[r²SCAN] Ba8Ni2Cu [C2/m]: unit cell volume (22 atoms) = 1053 Å³
[GGA-PBEsol] SrCuAs [I4_1md]: unit-cell volume = 261.1 Å³, number of formula units Z = 4
[GGA-PBEsol] Mg2Zn2S3Se [Cmm2]: unit cell volume = 346.4 Å³, number of formula units Z = 2, volume per atom = 21.65 Å³
[PET-OMat-S (machine-learned potential)] MnNi2Al3 [P4/mmm]: volume of the unit cell (Z = 1) = 74.29 Å³
[r²SCAN] ScAgSn [Ima2]: cell volume V = 766.4 Å³, number of atoms in the cell = 36
[GGA-PBEsol] LaLuAl2O6 [R32]: unit cell volume (hexagonal axes) = 309.6 Å³, number of atoms in the cell = 30
[GFN1-xTB (tight binding)] Sn [Fm-3m]: unit-cell volume = 80.47 Å³, number of atoms in the cell = 4, volume per atom = 20.12 Å³
[PET-MAD-S 1.6+D3(BJ) (machine-learned potential)] TiGeSi4N8 [F-43m]: unit cell volume = 496.1 Å³, number of formula units Z = 4, volume per atom = 8.860 Å³
[r²SCAN] rhodochrosite (MnCO3) [R-3c]: conventional cell volume (hexagonal axes, Z = 6) = 306.3 Å³
[r²SCAN] MnCrN2 [P4/mmm]: cell volume (Z = 1) = 36.20 Å³
[revPBE+D3(BJ)] wurtzite indium antimonide: cell volume V = 138.8 Å³, number of atoms in the cell = 4
[r²SCAN] Ta3W2AuSb [I4/mmm]: volume of the unit cell (Z = 4) = 534.8 Å³
[r2SCAN+rVV10] Ti3Sn2O8 [R-3m]: unit cell volume (hexagonal axes, 39 atoms) = 585.4 Å³, volume per atom = 15.01 Å³
[r²SCAN] AgInTiS3 [Cmcm]: cell volume (24 atoms) = 518.9 Å³
[GGA-PBEsol] Au7Ag2 [P-31m]: cell volume V (9 atoms) = 152.0 Å³, volume per atom = 16.89 Å³
[r²SCAN] ZnAlBS4 [I-4]: cell volume (14 atoms) = 262.2 Å³
[r2SCANh] Cu2HgSiSeS3 [Cm]: unit cell volume = 319.5 Å³, number of atoms in the cell = 16
[r²SCAN] Hf3Cu4Si6 [I4/mmm]: cell volume = 379.9 Å³, number of formula units Z = 2, volume per atom = 14.61 Å³
[PET-OMat-S (machine-learned potential)] FeMn2Pt [Pmmm] (remark: not the ground state): unit cell volume = 47.70 Å³, number of formula units Z = 1, volume per atom = 11.92 Å³
[r²SCAN] Zr3C2Bi [P6_3/mmc]: unit cell volume (Z = 2) = 202.1 Å³, volume per atom = 16.84 Å³
[GGA-PBEsol] tetragonal dimolybdenum boride [I4/mcm]: unit cell volume (12 atoms) = 143.6 Å³
[HSE] Co2RuSi2 [Fmmm]: unit cell volume (20 atoms) = 237.6 Å³, volume per atom = 11.88 Å³
[r²SCAN] Ag2IrO5 [C2/c]: conventional cell volume = 388.2 Å³, number of atoms in the cell = 32
[PW91] α-magnesium hydride: unit cell volume (6 atoms) = 60.83 Å³, volume per atom = 10.14 Å³
[r²SCAN] La5RuGe2 [Pbam]: cell volume = 462.2 Å³, number of atoms in the cell = 16
[r²SCAN] Cu6CdAl8ThO24 [Pm-3]: conventional cell volume (40 atoms) = 364.4 Å³
[HSE] MgCuF4 [P2_1/c]: volume of the unit cell (Z = 2) = 135.5 Å³
[BLYP] L11 PtPd [R-3m]: unit-cell volume (hexagonal axes, 6 atoms) = 98.89 Å³
[r2SCAN+U] CaVO3 [C2/c]: unit cell volume = 215.4 Å³, number of atoms in the cell = 20
[r²SCAN] ZnPbO2 [P4mm]: cell volume (4 atoms) = 68.17 Å³, volume per atom = 17.04 Å³
[HSE] AgAuCuSbTe4 [P222]: volume of the unit cell = 217.4 Å³, number of atoms in the cell = 8
[GGA-PBEsol] W7Tc5Zn2Si22 [Cmmm]: volume of the unit cell (72 atoms) = 946.8 Å³